## Li2CO3 [Cmc21]
DFT-HSE06 results
cell volume V (24 atoms): 228.2 Å³

## Sc2ZrS4 [Cmmm]
DFT-r2SCAN results
cell volume (14 atoms): 278.0 Å³

## Zr2MoPd [P4/mmm]
DFT-r2SCAN results
cell volume: 74.28 Å³
number of formula units Z: 1
volume per atom: 18.57 Å³

## 3R-ScCuO2
SevenNet-0 (machine-learned potential) results
cell volume (hexagonal axes, 12 atoms): 156.6 Å³

## ThI3F [Cmc21]
r²SCAN+rVV10 results
cell volume V (20 atoms): 719.2 Å³

## CsSr5N10 [P4/nmm]
r²SCAN+rVV10 results
unit cell volume (32 atoms): 583.4 Å³
volume per atom: 18.23 Å³

## chalcopyrite LiInSe2 [I-42d]
r²SCAN+rVV10 results
unit cell volume (16 atoms): 413.4 Å³
volume per atom: 25.84 Å³

## CaPb2O2Cl2 [C2/m]
optB86b-vdW results
conventional cell volume: 316.0 Å³
number of formula units Z: 2